1. Ca3Hg2Ga (P4/mmm), at the lattice parameters of Ca3Ag2Ga: MACE-MPA-0 (machine-learned potential) (remark: without LO-TO splitting) ω_max(Γ) 169 1/cm